First-principles data

Crystal  Symmetry  lab value  Method  Result
CuLi₃O₃  P4₂/mnm  -  r2SCAN shifted to the HSE06 gap  refractive index in the long-wavelength limit 2.10; high-frequency relative permittivity 4.40; index of refraction n for 589 nm light 2.26; long-wavelength Δn 0.591; birefringence at a wavelength of 589 nm 0.762; constringence 7.5
Ag₂BaSiSe₂S₂  C2  -  r2SCAN+rVV10 shifted to the HSE06 gap  refractive index in the long-wavelength limit 2.47; high-frequency relative permittivity 6.11; index of refraction n for 589 nm light 2.64; long-wavelength Δn 0.147; birefringence at a wavelength of 589 nm 0.182; threshold energy for direct absorption of 1 per micrometer 2.88 eV
In₂PbRb₂O₆  C2/m  -  r2SCAN shifted to the HSE06 gap  refractive index in the long-wavelength limit 1.90; high-frequency relative permittivity 3.59; index of refraction n for 589 nm light 1.95; long-wavelength Δn 0.106; birefringence at a wavelength of 589 nm 0.116; constringence 20
OsRuSrO₆  P312  -  r2SCAN shifted to the HSE06 gap  refractive index in the long-wavelength limit 2.72; high-frequency relative permittivity 7.39; index of refraction n for 589 nm light 4.05; long-wavelength Δn 0.776; birefringence at a wavelength of 589 nm 2.524; threshold energy for direct absorption of 1 per micrometer 1.73 eV
MoMnS₄  P6̄m2  -  r2SCAN+rVV10 shifted to the HSE06 gap  refractive index in the long-wavelength limit 3.49; high-frequency relative permittivity 12.2; index of refraction n for 589 nm light 4.37; long-wavelength Δn 0.618; birefringence at a wavelength of 589 nm 1.676; threshold energy for direct absorption of 1 per micrometer 1.52 eV
LiBaGaAs2  C2/m  -  r2SCAN shifted to the HSE06 gap  refractive index in the long-wavelength limit 3.26; high-frequency relative permittivity 10.6; index of refraction n for 589 nm light 3.62; long-wavelength Δn 0.234; birefringence at a wavelength of 589 nm 0.281; threshold energy for direct absorption of 1 per micrometer 1.00 eV
LiTlMnCl4  P21/m  -  r2SCAN+U+rVV10 shifted to the HSE06 gap  refractive index in the long-wavelength limit 1.88; high-frequency relative permittivity 3.54; index of refraction n for 589 nm light 1.92; long-wavelength Δn 0.063; birefringence at a wavelength of 589 nm 0.069; constringence 30
PdLa₆Cl₁₁  C2/m  -  r2SCAN+rVV10 shifted to the HSE06 gap  refractive index in the long-wavelength limit 3.07; high-frequency relative permittivity 9.45; index of refraction n for 589 nm light 1.67; long-wavelength Δn 0.881; birefringence at a wavelength of 589 nm 0.553; threshold energy for direct absorption of 1 per micrometer 0.53 eV
SnHgLi₂F₈  Cmmm  -  r2SCAN shifted to the HSE06 gap  refractive index in the long-wavelength limit 1.52; high-frequency relative permittivity 2.30; index of refraction n for 589 nm light 1.53; long-wavelength Δn 0.081; birefringence at a wavelength of 589 nm 0.088; constringence 60
Ba₃Bi₂P₄O₁₆  C2/c  -  r2SCAN shifted to the HSE06 gap + SOC  refractive index in the long-wavelength limit 1.81; high-frequency relative permittivity 3.28; index of refraction n for 589 nm light 1.84; long-wavelength Δn 0.054; birefringence at a wavelength of 589 nm 0.062; constringence 38
LiBiO2  P4/nmm  -  r2SCAN+rVV10 shifted to the HSE06 gap  refractive index in the long-wavelength limit 2.58; high-frequency relative permittivity 6.68; index of refraction n for 589 nm light 2.64; long-wavelength Δn 0.573; birefringence at a wavelength of 589 nm 0.558; threshold energy for direct absorption of 1 per micrometer 1.68 eV
K2GeSe2S  P-1  -  r2SCAN+rVV10 shifted to the HSE06 gap  refractive index in the long-wavelength limit 2.05; high-frequency relative permittivity 4.19; index of refraction n for 589 nm light 2.14; long-wavelength Δn 0.188; birefringence at a wavelength of 589 nm 0.227; constringence 15
BaLu2CuO5  Pnma  -  r2SCAN shifted to the HSE06 gap  refractive index in the long-wavelength limit 2.04; high-frequency relative permittivity 4.14; index of refraction n for 589 nm light 2.09; long-wavelength Δn 0.085; birefringence at a wavelength of 589 nm 0.114; constringence 26
Tc₂Sc₅O₁₂  C2/m  -  r2SCAN shifted to the HSE06 gap  refractive index in the long-wavelength limit 2.39; high-frequency relative permittivity 5.73; index of refraction n for 589 nm light 2.32; long-wavelength Δn 0.340; birefringence at a wavelength of 589 nm 0.388; threshold energy for direct absorption of 1 per micrometer 1.87 eV
InAgTeS  Cc  -  r2SCAN+rVV10 shifted to the HSE06 gap  refractive index in the long-wavelength limit 2.79; high-frequency relative permittivity 7.76; index of refraction n for 589 nm light 3.11; long-wavelength Δn 0.033; birefringence at a wavelength of 589 nm 0.084; threshold energy for direct absorption of 1 per micrometer 1.30 eV
CsBe2SbCl8  R-3  -  r2SCAN+rVV10 shifted to the HSE06 gap  refractive index in the long-wavelength limit 1.92; high-frequency relative permittivity 3.69; index of refraction n for 589 nm light 1.99; long-wavelength Δn 0.014; birefringence at a wavelength of 589 nm 0.018; constringence 19
Bi₂AcLi₂Cs  P3̄m1  -  r2SCAN shifted to the HSE06 gap + SOC  refractive index in the long-wavelength limit 3.25; high-frequency relative permittivity 10.5; index of refraction n for 589 nm light 3.18; long-wavelength Δn 0.101; birefringence at a wavelength of 589 nm 0.070; threshold energy for direct absorption of 1 per micrometer 0.91 eV
Pm3DyO6  R-3  -  r2SCAN shifted to the HSE06 gap  refractive index in the long-wavelength limit 1.93; high-frequency relative permittivity 3.72; index of refraction n for 589 nm light 1.96; long-wavelength Δn 0.001; birefringence at a wavelength of 589 nm 0.001; constringence 41
C₄H₇CdN₃O₆S  P1̄  -  r2SCAN+rVV10 shifted to the HSE06 gap  refractive index in the long-wavelength limit 1.72; high-frequency relative permittivity 2.96; index of refraction n for 589 nm light 1.75; long-wavelength Δn 0.185; birefringence at a wavelength of 589 nm 0.205; constringence 33
FeTiMoO6  P42nm  -  r2SCAN+U shifted to the HSE06 gap  refractive index in the long-wavelength limit 2.82; high-frequency relative permittivity 7.97; index of refraction n for 589 nm light 3.02; long-wavelength Δn 0.216; birefringence at a wavelength of 589 nm 0.798; threshold energy for direct absorption of 1 per micrometer 1.28 eV
Cu₂CeCl₆  R3  -  r2SCAN+rVV10 shifted to the HSE06 gap  refractive index in the long-wavelength limit 2.28; high-frequency relative permittivity 5.20; index of refraction n for 589 nm light 2.93; long-wavelength Δn 0.342; birefringence at a wavelength of 589 nm 0.152; threshold energy for direct absorption of 1 per micrometer 1.81 eV
Al₂O₃  R3m  Al2O3 (corundum, R-3c): size of the birefringence = 0.008 (ruby and sapphire varieties); Al2O3 (phase not stated): electronic permittivity = 3.1; Al2O3 (sapphire, R-3c): refractive index = 1.768 (single crystal, at 587.6 nm)  r2SCAN shifted to the HSE06 gap  refractive index in the long-wavelength limit 1.71; high-frequency relative permittivity 2.92; index of refraction n for 589 nm light 1.72; long-wavelength Δn 0.046; birefringence at a wavelength of 589 nm 0.046; constringence 77
LiTl3Co2Cl8  P-3m1  -  r2SCAN+U+rVV10 shifted to the HSE06 gap  refractive index in the long-wavelength limit 1.89; high-frequency relative permittivity 3.58; index of refraction n for 589 nm light 1.94; long-wavelength Δn 0.081; birefringence at a wavelength of 589 nm 0.090; constringence 27
PuGaIn₂I₆  R3  -  r2SCAN+rVV10 shifted to the HSE06 gap  refractive index in the long-wavelength limit 2.23; high-frequency relative permittivity 4.98; index of refraction n for 589 nm light 2.46; long-wavelength Δn 0.068; birefringence at a wavelength of 589 nm 0.125; threshold energy for direct absorption of 1 per micrometer 2.11 eV